Calculated properties

r2SCAN meta-GGA gives Sr4OS3 in Pmn21 (partner: Ag(111), face: (0 1 0)) a r²SCAN adhesion energy per unit area on silver (111) of 0.52 J m⁻², an adhesion-to-cohesion ratio for contact with silver (111) at the r²SCAN level of 0.29 and an interfacial energy with Ag(111) (r2SCAN) of 0.82 J m⁻².